## Al₂SeS (R3m)
HSEsol results
conventional cell volume (hexagonal axes): 286.6 Å³
number of formula units Z: 3